DFT results

When Be(SeCN)2 (space group Fdd2) is calculated with r2SCAN+rVV10, the formation energy from the elements is 0.00 eV per atom.
When SbAs3S6 (space group P-1, No. 2) is calculated with at 0 K, the Pockels tensor, the largest component of the clamped Pockels tensor is 0.00 pm/V, the maximum clamped electro-optic figure of merit n³r/ε (ε along the field) is 0.00 pm/V and the maximum clamped electro-optic figure of merit n³r is 0.00 pm/V.
We ran r2SCAN on Ba2(OH)3I (space group P-62m, No. 189) and found that its clamped-ion permittivity ε∞ computed with the r2SCAN functional is 3.35.
Measurements on ZrB2 (P6/mmm) find a formation enthalpy of -78 kcal/mol (hexagonal). When AlB2-type zirconium diboride is calculated with PET-MAD-S 1.6 (machine-learned potential), the formation energy from the elements is -1.07 eV per atom.